DFT results

DFT-r2SCAN run on RbGeB₃O₇ [Pna2₁] finished: hull distance = 0.0 meV atom⁻¹, atomization energy per atom = 5.99 eV/atom, volumetric mass density = 3.23 g/cc
DFT-HSE06 run on ordered K₀.₅Na₀.₅CaCl₃ [R3] finished: computed smallest direct gap = 6.88 eV, computed band gap in the presence of spin-orbit coupling = 6.85 eV
DFT-r2SCAN run on ScMn₆GaSn₅ [P-6m2] finished: average energy of a set of vacancies = 1.11 eV
PET-OMat-S (machine-learned potential) run on ZrIn₂Ga [I4/mmm] finished: elastic stiffness c44 = 59.49 GPa, Poisson's ratio (Hill) = 0.227, vL (polycrystal) = 4.558 km s⁻¹, transverse elastic wave velocity in the polycrystal = 2.708 km s⁻¹, θD^el = 323.9 K
DFT-HSE06 run on K₈(H₆TeO₆)(P₈O₂₄)·2H₂O [P-1] finished: computed smallest direct gap = 6.04 eV, computed band gap in the presence of spin-orbit coupling = 6.02 eV, computed SOC-corrected minimum direct gap = 6.05 eV
r2SCAN shifted to the HSE06 gap run on YSF [R-3m] finished: static refractive index n(0) = 2.10, high-frequency dielectric constant = 4.42, refractive index at 589 nm = 2.18, Δn (long-wavelength limit) = 0.091, optical birefringence at 589 nm = 0.100, Vd = 18
DFT-r2SCAN run on YCuIn₄ [Cmcm] finished: reflectance at 450 nm = 67 %, reflectance at 550 nm = 67 %, reflectance at 633 nm = 68 %, reflectance at 650 nm = 68 %
r2SCAN+rVV10 run on MnRuSe₂ [P-4m2] (remark: metallic, and in good metals electrons carry most of the heat) finished: K/μ = 1.49, longitudinal wave speed cL = 3.30 km s⁻¹, transverse acoustic velocity = 1.96 km s⁻¹, average sound velocity = 2.17 km s⁻¹, Debye temperature = 237 K, minimum lattice contribution to the thermal conductivity = 0.54 W/(m K)
DFT-r2SCAN run on Co2RhSn3 [Cmmm] finished: shortest Co–Sn bond length = 2.64 Å, shortest Rh–Sn bond length = 2.65 Å
r2SCAN+U run on Ti₈O₁₃ [R-3] finished: computed energy band gap = 1.05 eV
r2SCAN+SOC run on ordered W₀.₇₅Mo₀.₂₅Se₂ [P-6m2] (remark: The undoped crystal's own electrons and holes change the coefficient by 10 μV/K or more up to 10¹⁸ per cm³ at 900 K, and the second set's often at heavier doping and lower temperature too. Those values hang on the gap, and on giving electrons and holes the same relaxation time. r2SCAN usually makes a gap too narrow. HSE06 gives these bands a gap of 1.30 eV) finished: intrinsic Seebeck coefficient along the a axis at 600 K = -67 uV/K, intrinsic Seebeck coefficient along the a axis at 900 K = 5 uV/K
DFT-r2SCAN run on NpPS [Cm] finished: average atomic basin volume of neptunium from Bader analysis = 19.2 Å^3, average atomic basin volume of phosphorus from Bader analysis = 19.9 Å^3, average atomic basin volume of sulfur from Bader analysis = 22.7 Å^3